Simulation summary

Formula, Space group, System, Method, Remark, Result
chalcopyrite CdGeAs2, I-42d, holes, r2SCAN + spin-orbit coupling, "The undoped crystal's own electrons and holes change the coefficient by 10 μV/K or more up to 10¹⁹ per cm³ at 600 K and up to 10¹⁹ at 900 K, and the second set's often at heavier doping and lower temperature too. Those values, of which some even have their sign reversed, hang on the gap, and on giving electrons and holes the same relaxation time. r2SCAN usually makes a gap too narrow. HSE06 gives these bands a gap of 0.52 eV", 900 K Seebeck coefficient when doped to 1e+18 carriers per cubic centimeter -60 μV K⁻¹; 900 K Seebeck coefficient when doped to 1e+19 carriers per cubic centimeter 194 μV K⁻¹; 900 K Seebeck coefficient when doped to 1e+20 carriers per cubic centimeter 226 μV K⁻¹; 900 K Seebeck coefficient when doped to 1e+21 carriers per cubic centimeter 106 μV K⁻¹
Ga0.25Fe0.75N, F-43m, chemically disordered alloy, r²SCAN, -, mean atomic volume 11.2 Å³ per atom